Calculated properties

DFT-r2SCAN run on URuB4 (Cmmm), +2% uniaxial strain along [001] finished: first-shell U bond distance (max.) = 3.110 Å, avg. transverse strain ε_T = -0.453 %